Simulation summary

r2SCAN run on rhombohedral germanium monotelluride finished: unit cell volume (hexagonal axes, 6 atoms) = 167.9 Å³
PBEsol run on Lu2BaO4 (Fd-3m) finished: cell volume = 921.5 Å³, number of atoms in the cell = 56
PBEsol run on SnSi5C6 (P-4m2) finished: volume of the conventional unit cell = 134.0 Å³, number of atoms in the cell = 12, volume per atom = 11.17 Å³
B1WC run on AgGeP (R3m) finished: unit cell volume (hexagonal axes) = 193.8 Å³, number of formula units Z = 3
r2SCAN run on Sr3As4 (Fdd2) finished: conventional cell volume = 1612 Å³, number of atoms in the cell = 56
LDA run on HgGe2Sn2Te5 (Imm2) finished: volume of the conventional unit cell = 551.8 Å³, number of formula units Z = 2
r2SCAN+rVV10 run on Ba2LiNaSb2 (Pmma) finished: volume of the unit cell = 397.9 Å³, number of atoms in the cell = 12
r2SCAN run on AlCa3Si3 (C2/m) finished: unit cell volume = 633.6 Å³, number of formula units Z = 4
r2SCAN+U run on WNbLiO4 (Pmm2) finished: volume of the conventional unit cell = 77.70 Å³, number of atoms in the cell = 7
r2SCAN run on VInMg2O6 (Cc) finished: unit cell volume = 474.6 Å³, number of formula units Z = 4, volume per atom = 11.86 Å³
MACE-MPA-0 (machine-learned potential) run on WTaC2 (C2/m) finished: unit cell volume = 174.3 Å³, number of atoms in the cell = 16
r2SCAN run on ZrCoF7 (Cmcm) finished: unit cell volume = 501.8 Å³, number of atoms in the cell = 36, volume per atom = 13.94 Å³
SevenNet-0 (machine-learned potential) run on TiHf2N2 (C2/m) finished: volume of the unit cell (20 atoms) = 264.6 Å³, volume per atom = 13.23 Å³
PBEsol run on HgPbS2 (P-4m2) finished: unit cell volume (Z = 1) = 119.5 Å³
r2SCAN+rVV10 run on TaVO5 (Cmcm) finished: volume of the unit cell = 333.8 Å³, number of atoms in the cell = 28
r2SCAN run on Ba2Sc2Se5 (P-1) finished: unit cell volume = 1046 Å³, number of atoms in the cell = 36
r2SCAN run on cubic perovskite MoBaO3 finished: cell volume V = 66.04 Å³, number of formula units Z = 1
r2SCAN+rVV10 run on hashemite (barium chromate(VI)) finished: cell volume (Z = 4) = 361.2 Å³
PET-OMat-S (machine-learned potential) run on Pb3GaIn2Zn2Sr2 (C2) finished: cell volume = 571.5 Å³, number of formula units Z = 2, volume per atom = 28.57 Å³
r2SCAN run on Sn3Ir2Ni (P-6m2) finished: volume of the unit cell = 213.5 Å³, number of formula units Z = 2, volume per atom = 17.79 Å³
PBEsol run on GeSi2C3 (P3m1) finished: volume of the unit cell = 65.64 Å³, number of atoms in the cell = 6
MS0 run on Hf3SiO8 (I-42m) finished: volume of the unit cell (Z = 2) = 250.4 Å³
r2SCAN run on Tl2Si4O9 (P-3) finished: cell volume V (Z = 1) = 251.5 Å³
r2SCAN run on Ba4PBiO (I4mm) finished: cell volume (Z = 2) = 492.8 Å³